DFT results

Compound  Space group  Theory  Result
cubic Mg2CeLa  Fm-3m, #225  DFT-PBEsol  volume of the unit cell (16 atoms) 456.0 Å³; volume per atom 28.50 Å³
tetragonal AlPb  P4/mmm, #123  PET-OMAD-S (machine-learned potential)  volume of the unit cell (2 atoms) 48.20 Å³